Simulation summary

Compound, Space group, Theory, Result
titanium diphosphide (TiP2), P4/nmm, r2SCAN, Ti 3d PDOS at E_F (states/eV/Ti atom) 0.57; P 3p PDOS at E_F (states/eV/P atom) 0.23
Zn2Ga5Al2, P-1, r2SCAN, Zn 3d PDOS at E_F (states/eV/Zn atom) 0.012; Ga 4s PDOS at E_F (states/eV/Ga atom) 0.11; Ga 4p PDOS at E_F (states/eV/Ga atom) 0.28; Al 3p PDOS at E_F (states/eV/Al atom) 0.22
Sc3ZrCu8, P3m1, r2SCAN, Sc 3d PDOS at E_F (states/eV/Sc atom) 1.08; Zr 4d PDOS at E_F (states/eV/Zr atom) 1.74; Cu 3d PDOS at E_F (states/eV/Cu atom) 0.13
Hf4Fe2In3Sn2, P2/m, r2SCAN, Hf 5d PDOS at E_F (states/eV/Hf atom) 0.38; Fe 3d PDOS at E_F (states/eV/Fe atom) 0.40; In 5s PDOS at E_F (states/eV/In atom) 0.032; In 5p PDOS at E_F (states/eV/In atom) 0.17; Sn 5s PDOS at E_F (states/eV/Sn atom) 0.054; Sn 5p PDOS at E_F (states/eV/Sn atom) 0.20
TaW3, R-3m, r2SCAN, Ta 5d PDOS at E_F (states/eV/Ta atom) 0.22; W 5d PDOS at E_F (states/eV/W atom) 0.25
Ba2CuAg, Pmc2_1, r2SCAN, Ba 5d PDOS at E_F (states/eV/Ba atom) 0.81; Cu 3d PDOS at E_F (states/eV/Cu atom) 0.044; Ag 4d PDOS at E_F (states/eV/Ag atom) 0.027
BaIn2Sn2, I4/mmm, r2SCAN, Ba 5d PDOS at E_F (states/eV/Ba atom) 0.21; In 5s PDOS at E_F (states/eV/In atom) 0.043; In 5p PDOS at E_F (states/eV/In atom) 0.19; Sn 5s PDOS at E_F (states/eV/Sn atom) 0.061; Sn 5p PDOS at E_F (states/eV/Sn atom) 0.35
Nb3W3Mo2, Immm, r2SCAN, Nb 4d PDOS at E_F (states/eV/Nb atom) 0.42; W 5d PDOS at E_F (states/eV/W atom) 0.33; Mo 4d PDOS at E_F (states/eV/Mo atom) 0.34
CaZn4Ga3, P4/mmm, r2SCAN, Ca 3d PDOS at E_F (states/eV/Ca atom) 0.32; Zn 3d PDOS at E_F (states/eV/Zn atom) 0.013; Ga 4s PDOS at E_F (states/eV/Ga atom) 0.036; Ga 4p PDOS at E_F (states/eV/Ga atom) 0.47
LaIr2SnSb, P4/nmm, r2SCAN, Sb 5p PDOS at E_F (states/eV/Sb atom) 0.19
Cr4Ru, I4/m, r2SCAN, Cr 3d PDOS at E_F (states/eV/Cr atom) 0.42; Ru 4d PDOS at E_F (states/eV/Ru atom) 0.81
Ta2Mn3Ge, P63/mmc, r2SCAN, Ta 5d PDOS at E_F (states/eV/Ta atom) 0.68; Mn 3d PDOS at E_F (states/eV/Mn atom) 0.79; Ge 4s PDOS at E_F (states/eV/Ge atom) 0.043; Ge 4p PDOS at E_F (states/eV/Ge atom) 0.21